crystal  symmetry  case  lab value  functional  Sommerfeld coefficient γ [mJ/(mol K²)]
VCu2  Cmcm  -  -  PBEsol+DMFT  12.234
V5Se4  I4/m  -  -  PBEsol+DMFT  24.687
HfRhP  Pnma  (001)-plane biaxial strain: -1.5%  -  PBEsol+DMFT  0.498
LaRh2Zn5  Immm  (010) surface, 3.7 Å film  -  PBEsol+DMFT  8.752
NiSnBiSb  Pm  (1+1) SL  -  PBEsol+DMFT  6.792
Lu3Ru2Al  P4/mmm  (001)-plane biaxial strain: -1.2%  -  PBEsol+DMFT  7.290
Ni2CuSn4(0001)  R-3m  slab thickness = 8.6 Å  -  PBEsol+DMFT  12.831
Co2HfGa  P4/mmm  -  -  PBEsol+DMFT  7.828
PbVS3  Cmc21  in the BaVS3 lattice  -  PBEsol+DMFT  29.235
B2 RhAl  Pm-3m  +1% uniaxial strain along [110]  -  PBEsol+DMFT  1.214
Cr6SnP  Pm-3  -  -  PBEsol+DMFT  19.920
Ru4NiRh3P4  P-43m  -  -  PBEsol+DMFT  24.71
YScMn2CSi2  Cm  -  -  PBEsol+DMFT  25.200
MgHfRuPt  F-43m  -  -  PBEsol+DMFT  1.136
B20 MnSi  P213  -  Sommerfeld coefficient 38 mJ/(mol K²) (early sample of moderate quality, heat capacity)  PBEsol+DMFT  12.840
CaRu2Ga3  P6/mmm  -  -  PBEsol+DMFT  15.012